DFT results

formula  space group  system  functional  result
RuO2  P42/mnm  -  r2SCAN meta-GGA  phonon entropy Sph(50 K) 1.2 J/(mol K); phonon entropy Sph(100 K) 7.5 J/(mol K); phonon entropy Sph(200 K) 26.7 J/(mol K); phonon entropy Sph(298 K) 45.3 J/(mol K); phonon entropy Sph(600 K) 89.1 J/(mol K); phonon entropy Sph(1000 K) 125.1 J/(mol K)
La2Sc2CSb2  I4/mmm  -  r2SCAN meta-GGA  ΔE_hull 0.0 meV/atom; cohesive energy 5.24 eV atom⁻¹; DOS(EF) 0.63 per eV per atom; band value of the electronic specific heat coefficient 10.43 mJ/(mol K²); theoretical density 5.93 g/cm^3; formation energy with SOC -1.152 eV atom⁻¹
Ru2Co8In5Ga  I4/mmm  -  PBEsol+DMFT  electronic specific heat coefficient Cel/T 134.27 mJ/(mol K²)
V2PdAuS4  P312  -0.5% strain applied along the [0001] axis  PBEsol+DMFT  electronic specific heat coefficient Cel/T 14.672 mJ/(mol K²)